DFT results

compound; space group; system; functional; static dielectric constant; experimental value
CdCl2; R-3m; +4.5% biaxial strain in the (0001) plane; PBE+D3(BJ); 7.8; -
RbNbB2O6; #31; -; DFT-r2SCAN; 10.1; -
ordered Rb1.25Na1.75LuF6; #4; -; DFT-r2SCAN; 9.1; -
ThZr2O6; #12; on the lattice of ThTi2O6; DFT-r2SCAN; 14.6; -
cubic perovskite KPaO3; -; -; r2SCAN+rVV10; 18.4; -
beta-Zr2N2S; -; -; DFT-r2SCAN; 21.7; -
K2CdSnS4; #7; -; DFT-r2SCAN; 8.3; -
RaPb2F6; Immm; -; r2SCAN+rVV10; 27.8; -
inverse perovskite LiBaF3; -; -; DFT (LDA); 12.0; static permittivity = 11.71 (cubic)
double perovskite Ba2MgWO6; #225; -1.6% biaxial strain in the (001) plane; DFT-PBEsol; 20.6; unstrained Ba2MgWO6 (complex perovskite, Fm-3m): static permittivity = 19 (at microwave frequency)
NaAgO; #139; +2% uniaxial strain along [001], other dimensions held; DFT-PBE; 6.7; -
LiAlI4; #82; -; r2SCAN+rVV10; 4.7; -